At the SevenNet-0 (machine-learned potential) level, tetragonal Ti₂NbGe₂ [P4/mbm] shows a ΔHf of -0.64 eV per atom.

According to r2SCAN+rVV10, MoAgNi2 [I-4m2] has a ΔHf of 0.40 eV per atom.

At the DFT (r2SCAN) level, orthorhombic Mg₆NiRh₅ [Immm] shows a ΔHf of -0.42 eV per atom.

According to r2SCAN+rVV10, monoclinic Mg₃Ga₂P₄ [C2/c] has a ΔHf of -0.55 eV per atom.

According to DFT (r2SCAN), hexagonal Hf₄C₂SbP [P-6m2] has a ΔHf of -1.03 eV per atom.

At the MACE-MPA-0 (machine-learned potential) level, monoclinic HfTaCrN₃ [C2/m] shows a ΔHf of -1.08 eV per atom.

According to DFT (r2SCAN), orthorhombic Sr₂Pt₅Ga₄ [Fmmm] has a ΔHf of -0.92 eV per atom.

According to r2SCAN+rVV10, monoclinic C₁₈H₁₄F₄I₂N₄ [C2/m] has a ΔHf of -0.19 eV per atom.

At the r2SCAN+U level, o-ErMnO₃ shows a ΔHf of -3.08 eV per atom.

At the r2SCAN+U level, monoclinic KCe₂InBr₈ [P2/m] shows a ΔHf of -1.91 eV per atom.

According to r2SCAN+rVV10, tetragonal Hg₂SiSe₄ [I4₁/a] has a ΔHf of -0.29 eV per atom.

According to r2SCAN+rVV10, trigonal BaMg₂Bi₂ [P-3m1] has a ΔHf of -0.79 eV per atom.

At the DFT (r2SCAN) level, cubic Rb₂PbCdF₆ [Fm-3m] shows a ΔHf of -2.68 eV per atom.

According to r2SCAN+D3, Ag2MoI4O14 [C2/c] has a ΔHf of -0.65 eV per atom.

According to TM, VCoSi [P63mc] (remark: doubtful: it includes the strain energy of another functional's geometry) has a ΔHf of -0.59 eV per atom.

At the mBEEF level, rhombohedral WRu₃C₄ [R3m] shows a ΔHf of 0.54 eV per atom.

At the DFT (r2SCAN) level, tetragonal ScZr₄TiGe₄ [P4/m] shows a ΔHf of -0.86 eV per atom.

According to r2SCAN+rVV10, orthorhombic Ba₅Al₂As₆ [Pbam] has a ΔHf of -1.16 eV per atom.

According to DFT (r2SCAN), tetragonal Sr₂LaBiAlO₄ [P4/nmm] has a ΔHf of -2.86 eV per atom.

At the optB88-vdW level, GaSnSbTe4 [R3m] (remark: doubtful: it includes the strain energy of another functional's geometry) shows a ΔHf of -0.17 eV per atom.

At the r2SCAN+rVV10 level, monoclinic KCl₂ [C2/m] shows a ΔHf of -1.59 eV per atom.

According to DFT (r2SCAN), monoclinic Pt₈InGa₂ [C2/m] has a ΔHf of -0.41 eV per atom.

According to DFT (r2SCAN), MoCo2Pt [I-4m2] has a ΔHf of -0.06 eV per atom.

At the r2SCAN+rVV10 level, Ca4Ni3Bi8 [P-4m2] shows a ΔHf of -0.45 eV per atom.